Computed values

r2SCAN predicts that trigonal Ca3Mg2Cu2P4 (P-3m1, no. 164) has a dimensionless Fröhlich hole–phonon coupling constant of 0.566, a polaron binding energy for holes of 22 meV and an average ħω_LO of 38 meV.
In the lab, unstrained S (α, orthorhombic, Fddd) shows a refractive index of 2.0377 (at 589 nm, orthorhombic). G0W0+BSE predicts that S (P3221) (+4.5% biaxial strain in the (11-20) plane) has a binding energy of the lowest zero-momentum exciton of 0.860 eV and a BSE refractive index at 589 nm of 2.414.
r2SCAN predicts that monoclinic La2AlP3 (C2/c, no. 15) has an energy above the ground-state hull of 95 meV atom⁻¹, an E_coh per atom of 4.97 eV per atom and a volumetric mass density of 4.51 g/cm^3.
r2SCAN predicts that Nb4VGe3 (I4/mcm) has a B0 of 184 GPa.
HSE06 predicts that trigonal TlMg2OsO6 (P-31c, no. 163) has a net magnetization of 0.00 μ_B/atom.
r2SCAN predicts that rhombohedral Rh10BP4 (R-3m, no. 166) has a Rh 4d partial density of states at the Fermi level per eV per Rh atom of 0.46, a B 2p partial density of states at the Fermi level per eV per B atom of 0.14 and a P 3p partial density of states at the Fermi level per eV per P atom of 0.14.
r2SCAN gives Cu5Zn6 (Immm) a bandwidth of hyperbolic dispersion of 0.00 eV and an average interband ε₂ between 800 and 2500 nm of 34.
In the lab, NaCeSe2 (R-3m) shows a = 4.303, c = 20.76 Å (NaFeO2 type). PBEsol gives NaCeSe2 (R-3m) a lattice parameter a of 4.235 Å, a c of 20.58 Å, a volumetric mass density of 5.004 g/cm^3 and an average nearest-neighbor distance of 2.961 Å.
HSE06 predicts that NiGa4 (P3121) has a N(E) within ~0.4 eV of EF of 0.286 states/eV per atom.
HSE06+SOC predicts that p-type carriers in orthorhombic SrYCuTe3 (Cmcm, no. 63) has a Seebeck coefficient at 900 K and a carrier concentration of 1e+18 cm⁻³ of 558 μV K⁻¹, a Seebeck coefficient at 900 K and a carrier concentration of 1e+19 cm⁻³ of 382 μV K⁻¹, a Seebeck coefficient at 900 K and a carrier concentration of 1e+20 cm⁻³ of 204 μV K⁻¹ and a Seebeck coefficient at 900 K and a carrier concentration of 1e+21 cm⁻³ of 64 μV K⁻¹.
r2SCAN gives monoclinic Sc6Ir2B (P2_1/c, no. 14) (without spin polarization) a ΔEf of -0.57 eV per atom.
r2SCAN+U predicts that KNi3(CO3)4 (R32) has a closest C–O contact distance of 1.26 Å, a closest Ni–O contact distance of 1.98 Å and a closest K–O contact distance of 2.54 Å.